Computed values

Q: What does r2SCAN give for Pt2Pd5Zr in Pbam, orthorhombic?
A: The states at the Fermi level per eV per atom of its element (Zr 4d) is 0.22, the states at the Fermi level per eV per atom of its element (Pd 4d) is 0.61 and the states at the Fermi level per eV per atom of its element (Pt 5d) is 0.82.

Q: What does r2SCAN give for Pd4Sr3Si4 in Immm, orthorhombic?
A: The states at the Fermi level per eV per atom of its element (Sr 4d) is 0.36, the states at the Fermi level per eV per atom of its element (Pd 4d) is 0.25 and the states at the Fermi level per eV per atom of its element (Si 3p) is 0.56.

Task: estimate the r2SCAN result for CaLaPdZn in Amm2.
Answer: states at the Fermi level per eV per atom of its element (Ca 3d) 0.48, states at the Fermi level per eV per atom of its element (La 5d) 1.33, states at the Fermi level per eV per atom of its element (La 4f) 0.12, states at the Fermi level per eV per atom of its element (Pd 4d) 0.10 and states at the Fermi level per eV per atom of its element (Zn 3d) 0.009

Q: What does r2SCAN give for Nb3IrPt2 in P4/mmm?
A: The states at the Fermi level per eV per atom of its element (Nb 4d) is 0.85, the states at the Fermi level per eV per atom of its element (Ir 5d) is 0.26 and the states at the Fermi level per eV per atom of its element (Pt 5d) is 0.20.

Q: What does r2SCAN give for IrRhNiTa in Pmmm, orthorhombic?
A: The states at the Fermi level per eV per atom of its element (Ta 5d) is 0.13, the states at the Fermi level per eV per atom of its element (Ni 3d) is 0.47, the states at the Fermi level per eV per atom of its element (Rh 4d) is 0.37 and the states at the Fermi level per eV per atom of its element (Ir 5d) is 0.36.

Q: What does r2SCAN give for TaTiY2Si2 in P-4m2, tetragonal?
A: The states at the Fermi level per eV per atom of its element (Y 4d) is 0.54, the states at the Fermi level per eV per atom of its element (Ti 3d) is 0.94, the states at the Fermi level per eV per atom of its element (Ta 5d) is 0.82 and the states at the Fermi level per eV per atom of its element (Si 3p) is 0.11.

Q: What does r2SCAN give for Ni5TiSb in P4/mmm, tetragonal?
A: The states at the Fermi level per eV per atom of its element (Ti 3d) is 0.55, the states at the Fermi level per eV per atom of its element (Ni 3d) is 0.52, the states at the Fermi level per eV per atom of its element (Sb 5s) is 0.093 and the states at the Fermi level per eV per atom of its element (Sb 5p) is 0.34.

Q: What does r2SCAN give for ZnNi9Fe2 in P4/mmm, tetragonal?
A: The states at the Fermi level per eV per atom of its element (Fe 3d) is 0.19, the states at the Fermi level per eV per atom of its element (Ni 3d) is 0.45 and the states at the Fermi level per eV per atom of its element (Zn 3d) is 0.013.

Task: estimate the r2SCAN result for Pd2LaLi6 in P4/mmm, tetragonal.
Answer: states at the Fermi level per eV per atom of its element (La 5d) 0.89, states at the Fermi level per eV per atom of its element (La 4f) 0.060 and states at the Fermi level per eV per atom of its element (Pd 4d) 0.12

Q: What does r2SCAN give for dinickel germanide (Ni2Ge) in P21/m, monoclinic?
A: The states at the Fermi level per eV per atom of its element (Ni 3d) is 0.38, the states at the Fermi level per eV per atom of its element (Ge 4s) is 0.046 and the states at the Fermi level per eV per atom of its element (Ge 4p) is 0.20.

Task: estimate the r2SCAN result for Ag4CaSb2 in R-3m, rhombohedral.
Answer: states at the Fermi level per eV per atom of its element (Ca 3d) 0.17, states at the Fermi level per eV per atom of its element (Ag 4d) 0.018, states at the Fermi level per eV per atom of its element (Sb 5s) 0.007 and states at the Fermi level per eV per atom of its element (Sb 5p) 0.17

Q: What does r2SCAN give for PtNiLa2N in P4/mmm, tetragonal?
A: The states at the Fermi level per eV per atom of its element (La 5d) is 0.64, the states at the Fermi level per eV per atom of its element (La 4f) is 0.093, the states at the Fermi level per eV per atom of its element (Ni 3d) is 0.83, the states at the Fermi level per eV per atom of its element (Pt 5d) is 0.13 and the states at the Fermi level per eV per atom of its element (N 2p) is 0.24.

Task: estimate the r2SCAN result for Sc2W2C3 in C2/m.
Answer: states at the Fermi level per eV per atom of its element (Sc 3d) 0.24, states at the Fermi level per eV per atom of its element (W 5d) 0.53 and states at the Fermi level per eV per atom of its element (C 2p) 0.094

Task: estimate the r2SCAN result for Ga2AgMg in I4/mmm, tetragonal.
Answer: states at the Fermi level per eV per atom of its element (Ag 4d) 0.048, states at the Fermi level per eV per atom of its element (Ga 4s) 0.10 and states at the Fermi level per eV per atom of its element (Ga 4p) 0.34

Task: estimate the r2SCAN result for ordered Hf0.5Ti0.5As in P63mc, hexagonal.
Answer: states at the Fermi level per eV per atom of its element (Hf 5d) 0.43, states at the Fermi level per eV per atom of its element (Ti 3d) 1.00, states at the Fermi level per eV per atom of its element (As 4s) 0.003 and states at the Fermi level per eV per atom of its element (As 4p) 0.042

Task: estimate the r2SCAN result for Cu3Pt in I4/mmm, tetragonal.
Answer: states at the Fermi level per eV per atom of its element (Pt 5d) 0.28 and states at the Fermi level per eV per atom of its element (Cu 3d) 0.13